Computed values

V0.75Mn0.25O2 (space group Pnma), random alloy
functional: r²SCAN+U
average vanadium–oxygen nearest-neighbour (NN) separation: 1.93 Å
average manganese–oxygen nearest-neighbour (NN) separation: 1.91 Å

CsPCl<sub>4</sub> (space group C2/m)
functional: r²SCAN+rVV10
monolayer electron affinity: 2.55 eV
single-layer thickness (outermost atoms, center to center): 7.90 Å
basal spacing of the crystal: 10.41 Å
shortest interlayer contact: 3.55 Å